{"compound": "Au1 Cs1 K1 P1", "space_group": "Ama2", "system": "fixed RbKAuP cell", "method": "HSE06 hybrid DFT", "calculated smallest direct gap [eV]": 1.642}